Computed values

Q: What does GGA-PBEsol give for the (100) surface of Mn2Ga5 (P4/mbm) (8.7 Å film)?
A: The surface formation energy is 1.4 J m-2.

Task: estimate the r2SCAN+rVV10 result for the Au3Ge5P6(211) surface (I-43m, cubic) (remark: may be polar).
Answer: surface formation energy 0.9 J m-2

Q: What does r²SCAN give for the CaY2S4(100) surface (Pnma, orthorhombic) (outermost layer a half-occupied layer of S, subsurface a half-occupied layer of S, Y, Ca, Y, S, S, S, S, Y, Ca, Y and 2 S)?
A: The surface formation energy is 0.9 J m-2.

Task: estimate the r²SCAN result for the ordered Mg0.5Hg0.5Te(100) surface (I-42d, tetragonal).
Answer: surface formation energy 0.3 J m-2

Q: What does r²SCAN give for the CoPt2Ni(11-20) surface (R-3m, rhombohedral) (6.7 Å slab)?
A: The surface formation energy is 2.1 J m-2.

Q: What does r²SCAN give for the (331) surface of Heusler Co2FeSn (Fm-3m)?
A: The surface formation energy is 1.9 J m-2.

Q: What does r²SCAN give for the Au4Cd10As(01-15) surface (R-3m, rhombohedral)?
A: The surface formation energy is 0.6 J m-2.

Task: estimate the r²SCAN result for the MgPtO3(001) surface (C2/m, monoclinic) (remark: may be polar).
Answer: surface formation energy 3.2 J m-2

Q: What does r2SCAN+SOC give for the (11-20) surface of SrCuAs (P-6m2) (10.4 Å film)?
A: The surface formation energy is 0.9 J m-2.

Task: estimate the r²SCAN result for the TlMg13Te7Se7(02-21) surface (R3, rhombohedral) (remark: may be polar).
Answer: surface formation energy 0.5 J m-2

Q: What does r²SCAN give for the (201) surface of Fe5Ir3 (Cmmm)?
A: The surface formation energy is 2.7 J m-2.

Q: What does r2SCAN+rVV10 give for the Nd3Au3Bi4(110) surface (I-43d, cubic) (outermost layer a half-occupied layer of Bi, subsurface NdAu)?
A: The surface formation energy is 1.1 J m-2.

Q: What does r²SCAN give for the (010) surface of NbP2 (Cmc21)?
A: The surface formation energy is 1.1 J m-2.

Q: What does vdW-DF-cx give for the SrZnO2(100) surface (Pna2_1, orthorhombic) (9.4 Å slab) (remark: doubtful: it includes the strain energy of another functional's geometry)?
A: The surface formation energy is 1.0 J m-2.

Task: estimate the r²SCAN result for the YRh5(10-11) surface (P6/mmm, hexagonal) (outermost layer a half-occupied layer of Rh, subsurface Rh and YRh2).
Answer: surface formation energy 2.0 J m-2

Task: estimate the r²SCAN result for the Tl24Zn7SnCl40(110) surface (I-4m2, tetragonal).
Answer: surface formation energy 0.1 J m-2

Q: What does r²SCAN give for the FeRhSb(111) surface (F-43m, cubic)?
A: The surface formation energy is 1.3 J m-2.

Task: estimate the r2SCAN+rVV10 result for the CsNO3(110) surface (Pnma, orthorhombic).
Answer: surface formation energy 0.3 J m-2

Task: estimate the r²SCAN result for the Mg2PdIn(100) surface (P4/mmm, tetragonal) (outermost layer a half-occupied layer of Mg, subsurface PdIn).
Answer: surface formation energy 1.1 J m-2

Q: What does r²SCAN give for the (22-1) surface of LuGaO3 (P21/c) (remark: perhaps lowered by a distortion)?
A: The surface formation energy is 1.2 J m-2.

Q: What does r²SCAN give for the (0001) surface of CrRu3Si2 (P-3m1)?
A: The surface formation energy is 2.5 J m-2.

Q: What does r²SCAN give for the ordered Sr0.5Ca0.5AuZn(11-20) surface (P-3m1, trigonal) (4.5 Å slab)?
A: The surface formation energy is 0.8 J m-2.

Q: What does r²SCAN give for the SrIrPdGaSn(101) surface (P4/nmm, tetragonal) (outermost layer a half-occupied layer of Sr, subsurface PdGa)?
A: The surface formation energy is 1.0 J m-2.

Task: estimate the r²SCAN result for the TiHg(101) surface (P4/mmm, tetragonal).
Answer: surface formation energy 1.3 J m-2

Task: estimate the r²SCAN result for the Th6N5(021) surface (C2/m, monoclinic).
Answer: surface formation energy 1.4 J m-2

Task: estimate the r2SCAN+rVV10 result for the Y3Zr2N4(0001) surface (P-3m1, trigonal) (outermost layer Y, subsurface N and Zr).
Answer: surface formation energy 1.3 J m-2

Task: estimate the MACE-MPA-0 (machine-learned potential) result for the Ba2HfOS3(010) surface (Immm, orthorhombic) (5.0 Å slab).
Answer: surface formation energy 0.5 J m-2

Q: What does r²SCAN give for the Y2PtS(010) surface (Cmcm, orthorhombic) (outermost layer S, subsurface Y)?
A: The surface formation energy is 0.6 J m-2.

Q: What does r²SCAN give for the Zr3N4(11-20) surface (P6_3/m, hexagonal) (remark: may be polar)?
A: The surface formation energy is 2.0 J m-2.

Task: estimate the r²SCAN result for the Fe2TiO5(11-2) surface (C2/c, monoclinic).
Answer: surface formation energy 1.0 J m-2

Task: estimate the r2SCAN+U+rVV10 result for the Ni3O(OH)4(10-10) surface (P-3m1, trigonal).
Answer: surface formation energy 1.0 J m-2

Task: estimate the r²SCAN result for the Cu8As(112) surface (I4/mmm, tetragonal).
Answer: surface formation energy 1.3 J m-2